At the PET-MAD-S 1.6 (machine-learned potential) level, Ir5Mo (space group C2/m, monoclinic) shows a unit cell volume (Z = 2) of 173.4 Å³. According to DFT (PBEsol), Ir2TaTi3 (space group Cmmm, orthorhombic) has a unit-cell volume (12 atoms) of 180.9 Å³. According to DFT (PBEsol), TiCo3 (space group I4/mmm) has a volume of the conventional unit cell of 90.50 Å³ and a number of formula units Z of 2. According to PET-OMat-S (machine-learned potential), Ag5CoSn2 (space group R3m, rhombohedral) has a volume of the conventional unit cell (hexagonal axes, Z = 3) of 438.8 Å³. According to DFT (PBEsol), Ba2Nb2O7 (space group Cmc2_1, orthorhombic) has a unit-cell volume (Z = 4) of 640.6 Å³. According to PET-OMat-S (machine-learned potential), Al2BGaN4 (space group P3m1, trigonal) has a unit cell volume of 78.44 Å³ and a number of formula units Z of 1. According to r2SCAN+rVV10, Si9Sn (space group P-1, triclinic) has a conventional cell volume of 424.6 Å³ and a number of formula units Z of 2. At the PET-OMAD-S+D3(BJ) (machine-learned potential) level, MgZn5S6 (space group Pmm2) shows a conventional cell volume of 230.2 Å³ and a number of atoms in the cell of 12. At the r2SCAN meta-GGA level, YSc2InN (space group P4/mmm) shows a volume of the unit cell (5 atoms) of 96.30 Å³ and a volume per atom of 19.26 Å³. At the HISS+SOC level, GeSe2Sn2Te2 (space group C2/m, monoclinic) shows a conventional cell volume (Z = 2) of 389.0 Å³. At the r2SCAN+rVV10 level, Zr8ON2 (space group C2/m) shows a unit cell volume of 382.8 Å³ and a number of formula units Z of 2. According to r2SCAN+rVV10, CaPbS4Sn2 (space group P2/m, monoclinic) has a volume of the unit cell (8 atoms) of 196.9 Å³.